Compound & Symmetry & Case & experiment & Method & Remark & Result \\
\hline
SnGd₂I₂ & P3̄m1, #164 & - & - & r2SCAN+rVV10 & - & heat capacity Cv at 50 K 72.0 J/(mol K); heat capacity Cv at 100 K 106.5 J/(mol K); heat capacity Cv at 200 K 119.5 J/(mol K); heat capacity Cv at 298 K 122.5 J/(mol K); heat capacity Cv at 600 K 124.0 J/(mol K); heat capacity Cv at 1000 K 124.5 J/(mol K) \\
Hf2MoSi6 & C222 & - & - & PBEsol+DMFT & - & Sommerfeld coefficient 5.364 mJ/(mol K²) \\
PtRh₃B & C2/m, #12 & - & - & DFT (r2SCAN) & - & ΔE_hull 79 meV atom⁻¹; atomisation energy per atom 5.78 eV atom⁻¹; electronic DOS g(EF) 0.90 per eV per atom; unrenormalised electronic heat capacity coefficient 10.65 mJ/(mol K²); ρ_calc 13.16 g/cm3; E_form (SOC) -0.144 eV atom⁻¹ \\
Cu₈Ni₄Ca & I4/mmm, #139 & - & - & DFT (r2SCAN) & - & ΔE_hull 29 meV atom⁻¹; atomisation energy per atom 4.01 eV atom⁻¹; electronic DOS g(EF) 0.51 per eV per atom; unrenormalised electronic heat capacity coefficient 15.7 mJ/(mol K²); ρ_calc 8.00 g/cm3 \\
NiCoGe & - & thin (101̄0)-oriented layer, about 11 Å thick (on the ordered crystal's own axes), with Pt for the outermost Co & - & PBEsol+DMFT & - & Sommerfeld coefficient 7.443 mJ/(mol K²) \\
NiZrSi₂ & Cmcm, #63 & - & - & PBEsol+DMFT & - & Sommerfeld coefficient 1.896 mJ/(mol K²) \\
ZnBi & P63/mmc & - & - & r2SCAN+rVV10 & - & ΔE_hull 127 meV atom⁻¹; atomisation energy per atom 1.99 eV atom⁻¹; electronic DOS g(EF) 0.33 per eV per atom; unrenormalised electronic heat capacity coefficient 1.56 mJ/(mol K²); ρ_calc 9.50 g/cm3; E_form (SOC) 0.134 eV atom⁻¹ \\
NiZrSi₄ & R3̄m, #166 & - & - & DFT-PBEsol & - & lowest zone-center optical phonon frequency (negative if imaginary) 130.9 1/cm; direction-averaged CLTE at 300 K 8.214 ppm/K; α⊥c(300 K) 7.597 ppm/K; linear expansion coefficient α∥c at 300 K 9.449 ppm/K; macroscopic Grüneisen parameter at 300 K 1.490; isobaric heat capacity at 300 K 131.28 J/(mol K) \\
Ta₂O₅-Lu₂O₃ glass (molar ratio 93:7) & - & - & - & r2SCAN+rVV10 & a learned potential made the glass & S_vib at T = 300 K 2.47 k_B per atom; ZPE 71.3 meV atom⁻¹ \\
NbTiSe₄ & P3̄m1, #164 & - & - & PBEsol+DMFT & - & Sommerfeld coefficient 8.160 mJ/(mol K²) \\
Al₂₀V₂Er & Fd3̄m, #227 & - & - & DFT (r2SCAN) & - & S_vib(50 K) 30 J/(mol K); S_vib(100 K) 138 J/(mol K); S_vib(200 K) 382 J/(mol K); S_vib(298 K) 573 J/(mol K); S_vib(600 K) 948 J/(mol K); S_vib(1000 K) 1235 J/(mol K) \\
zincblende BP & - & - & heat capacity = 29.6 J/(mol K) (300 K) & r2SCAN, harmonic, at constant volume & - & r²SCAN-calculated harmonic lattice heat capacity Cv at 298 K 28.8 J/(mol K) \\
Ni2FeO4 & Fd-3m & - & - & DFT (r2SCAN) & - & ΔE_hull 0.0 meV atom⁻¹; atomisation energy per atom 4.98 eV atom⁻¹; electronic DOS g(EF) 0.37 per eV per atom; unrenormalised electronic heat capacity coefficient 6.09 mJ/(mol K²); ρ_calc 5.73 g/cm3 \\
La3RhIn2Al3 & P-62m & - & - & DFT (r2SCAN) & - & ΔE_hull 76 meV atom⁻¹; atomisation energy per atom 4.31 eV atom⁻¹; electronic DOS g(EF) 0.60 per eV per atom; unrenormalised electronic heat capacity coefficient 12.78 mJ/(mol K²); ρ_calc 6.18 g/cm3 \\
Mo₅Ti & Cmmm, #65 & - & - & DFT (r2SCAN) & - & ΔE_hull 0.0 meV atom⁻¹; atomisation energy per atom 5.59 eV atom⁻¹; electronic DOS g(EF) 0.43 per eV per atom; unrenormalised electronic heat capacity coefficient 6.12 mJ/(mol K²); ρ_calc 9.37 g/cm3 \\
Ru₄Ba₇O₁₅Br₂ & R3̄m, #166 & - & - & DFT (r2SCAN) & - & ΔE_hull 0.0 meV atom⁻¹; atomisation energy per atom 5.27 eV atom⁻¹; electronic DOS g(EF) 0.08 per eV per atom; unrenormalised electronic heat capacity coefficient 5.3 mJ/(mol K²); ρ_calc 5.67 g/cm3 \\